First-principles data

formula & space group & case & functional & result \\
\hline
IrSiP & Pmn2$_{1}$ & - & DFT (r2SCAN) & volume 15 Å³/atom \\
Ca$_{2}$Cu$_{2}$AsSb & P-6m2 & +2.4% biaxial strain in the (10-10) plane & DFT-LDA & lowest optical phonon at the zone centre (negative if imaginary) 46.62 cm⁻¹ \\
CsAgCeCl6 & P-31c & - & r2SCAN+rVV10 shifted to the HSE06 gap & computed onset above band gap 0.12 eV; onset of direct absorption at 10 per μm 2.26 eV; direct absorption at 589 nm 0.25 per μm; efficiency of an ideal solar cell 0.5 μm thick by direct absorption 12.1 % \\
La$_{3}$NS$_{3}$ & Pnma & n-type conduction & HSE06 + spin-orbit coupling & Seebeck coefficient at 300 K (doping 1e+18 per cm³) -420 μV/K; Seebeck coefficient at 300 K (doping 1e+19 per cm³) -228 μV/K; Seebeck coefficient at 300 K (doping 1e+20 per cm³) -84 μV/K \\